{"compound": "Ba(IO3)2·H2O", "space_group": "C2/c, no. 15", "method": "DFT-HSE06", "calculated band-gap energy [eV]": 5.32}
{"compound": "Ca3GeTe4", "space_group": "Pmn21, no. 31", "method": "DFT-HSE06", "calculated band-gap energy [eV]": 2.03}
{"compound": "FeGaU", "space_group": "P-62m, no. 189", "system": "+2.4% uniaxial strain along [0001]", "method": "DFT-r2SCAN", "remark": "doubtful", "calculated band-gap energy [eV]": 0.00}
{"compound": "α-Ga2O3", "space_group": "R-3c", "system": "+1.5% uniaxial strain along [1-100]", "measured": "unstrained Ga2O3 (α, corundum, R-3c): band gap = 5.1 eV", "method": "DFT-PBEsol", "calculated band-gap energy [eV]": 2.62}
{"compound": "Au3MnTi4", "space_group": "P4/mmm, no. 123", "system": "on the lattice of Ti4MnCu3", "method": "DFT-PBEsol", "calculated band-gap energy [eV]": 0.00}
{"compound": "AuBr3ClKRb", "space_group": "Pm, no. 6", "method": "DFT-PBEsol", "calculated band-gap energy [eV]": 0.00}
{"compound": "Ge3Ir2Ti3", "space_group": "P-62m, no. 189", "system": "(10-10) slab, 6.1 Å film", "method": "DFT-HSE06", "calculated band-gap energy [eV]": 0.00}
{"compound": "UCm4O10", "space_group": "I4/m, no. 87", "method": "DFT-HSE06", "calculated band-gap energy [eV]": 0.00}
{"compound": "B3Ba6BiS12", "space_group": "P21/c, no. 14", "system": "on the r2SCAN+rVV10 structure", "method": "HSE06 with spin-orbit coupling", "calculated band-gap energy [eV]": 3.09}
{"compound": "Sm(HCO2)3", "space_group": "R3m, no. 160", "method": "DFT-HSE06", "remark": "4f levels left out", "calculated band-gap energy [eV]": 5.97}
{"compound": "GeSe6Si2", "space_group": "C2/c, no. 15", "method": "DD-RSH-CAM with spin-orbit coupling", "calculated band-gap energy [eV]": 2.45}
{"compound": "cubic F2Sr", "method": "GLLB-SC", "calculated band-gap energy [eV]": 12.88}